DFT results

Formula, Functional, Remark, Result
AgCl(110)/CuGaS2(110), r2SCAN+rVV10, -, work of separation per unit area 0.958 J m-2; minimum atom–atom distance between film and substrate 2.33 Å; interfacial dipole energy -0.411 eV
Pnma FeB(210) on Im-3m Fe(100), r2SCAN+rVV10, -, work of separation per unit area 4.19 J m-2; minimum atom–atom distance between film and substrate 1.94 Å; contact potential difference 1.29 eV
hexagonal CdS(11-20)/CuAlS2(110), r2SCAN+rVV10, -, work of separation per unit area 0.45 J m-2; minimum atom–atom distance between film and substrate 2.24 Å; interfacial dipole energy -0.51 eV
P-3m1 BaMg2P2(0001) on Fm-3m Ba2MgWO6(111), r2SCAN+rVV10, -, work of separation per unit area 1.31 J m-2; minimum atom–atom distance between film and substrate 2.13 Å; interfacial dipole energy 2.75 eV
LiBr(100)/Ta2O5(110), r2SCAN+rVV10, -, work of separation per unit area 0.67 J m-2; minimum atom–atom distance between film and substrate 1.95 Å; interfacial dipole energy 0.46 eV
TiSi(110)/Bi(01-12), r2SCAN+rVV10, -, work of separation per unit area 1.18 J m-2; minimum atom–atom distance between film and substrate 2.72 Å; contact potential difference 0.28 eV
"R-3m RbHoS2(11-20) on Fd-3m Si(100), fit 3", r2SCAN+rVV10, -, work of separation per unit area 1.00 J m-2; minimum atom–atom distance between film and substrate 2.24 Å; interfacial dipole energy -2.33 eV
Fm-3m TiN(100) on R-3m B6P(10-11), r2SCAN+rVV10, this method failed a lab check: work of separation, work of separation per unit area 1.77 J m-2